Task: estimate the r²SCAN result for the cesium potassium indium chloride CsK<sub>2</sub>InCl<sub>4</sub> (space group P2/m).
Answer: E<sub>g</sub> (r2SCAN, no SOC) 3.71 eV

Task: estimate the r²SCAN result for C<sub>8</sub>H<sub>6</sub>Mn<sub>2</sub>O<sub>6</sub>S<sub>3</sub> (space group P2<sub>1</sub>/m).
Answer: E<sub>g</sub> (r2SCAN, no SOC) 2.46 eV

Q: What does r²SCAN give for CoK₂N₆NaO₁₂ (space group Fm3̄)?
A: The E<sub>g</sub> (r2SCAN, no SOC) is 2.94 eV.

Task: estimate the r²SCAN result for YSb<sub>3</sub>Se<sub>6</sub> (space group P2<sub>1</sub>/m).
Answer: E<sub>g</sub> (r2SCAN, no SOC) 0.73 eV

Q: What does r²SCAN give for the thallium strontium bismuth oxide Tl<sub>3</sub>Sr<sub>2</sub>BiO<sub>8</sub> (space group R3m)?
A: The E<sub>g</sub> (r2SCAN, no SOC) is 1.74 eV.

Task: estimate the r²SCAN result for the lanthanum zirconium oxide La<sub>2</sub>ZrO<sub>5</sub> (space group Pnma).
Answer: E<sub>g</sub> (r2SCAN, no SOC) 4.25 eV

Task: estimate the r²SCAN result for C18H13Cl2N3OS (space group P-1).
Answer: E<sub>g</sub> (r2SCAN, no SOC) 2.93 eV

Q: What does r²SCAN give for C22H15ClN2 (space group P-1)?
A: The E<sub>g</sub> (r2SCAN, no SOC) is 2.75 eV.

Q: What does r²SCAN give for the Sr-Ca-Bi compound Sr<sub>2</sub>CaBi<sub>2</sub> (space group Ibam)?
A: The E<sub>g</sub> (r2SCAN, no SOC) is 1.05 eV.

Task: estimate the r²SCAN result for the sodium rhodium zirconium oxide Na<sub>2</sub>Rh<sub>2</sub>ZrO<sub>6</sub> (space group C2/m).
Answer: E<sub>g</sub> (r2SCAN, no SOC) 1.95 eV

Q: What does r²SCAN give for K<sub>7</sub>BaY<sub>2</sub>B<sub>15</sub>O<sub>30</sub> (space group R32)?
A: The E<sub>g</sub> (r2SCAN, no SOC) is 5.02 eV.

Task: estimate the r²SCAN result for HfSeS (space group C2/m).
Answer: E<sub>g</sub> (r2SCAN, no SOC) 0.83 eV

Task: estimate the r²SCAN result for Ag<sub>2</sub>BiAsS<sub>4</sub> (space group Imma).
Answer: E<sub>g</sub> (r2SCAN, no SOC) 0.20 eV